Simulation summary

With r2SCAN meta-GGA, we obtain for TlCaBiO4 (Imma) a Bi-site Vzz of -9.90 ×10²¹ V/m², a Bi-site field-gradient asymmetry parameter of 0.38, a magnitude of the Bi quadrupole coupling constant of 101 MHz and a highest-frequency Bi NQR line of 16.6 MHz.